Simulation summary

| compound | symmetry | system | method | remark | result |
|---|---|---|---|---|---|
| wurtz-kesterite Ag<sub>2</sub>S<sub>4</sub>SiZn | - | point defect Vac<sub>Zn</sub> | HSE06 | further charges may be stable | (2+/0) thermodynamic transition level above the valence band edge 0.23 eV; (2+/0) thermodynamic transition level below the conduction band edge 2.73 eV; (0/2−) thermodynamic transition level above the valence band edge 0.83 eV; (0/2−) thermodynamic transition level below the conduction band edge 2.12 eV |
| cubic ordered HfAuIn<sub>0.25</sub>Ga<sub>0.75</sub> | #215 | - | PBEsol | - | volume per atom 20.3 Å³/atom |